First-principles data

Mn2Ru4Y3 (P-1, no. 2) | DFT (r2SCAN) | avg. Bader vol. (Y) 14.9 Å³ | avg. Bader vol. (Mn) 15.2 Å³ | avg. Bader vol. (Ru) 21.5 Å³
ErMn2 (P6_3/mmc, no. 194) | DFT (r2SCAN) | bulk modulus 58 GPa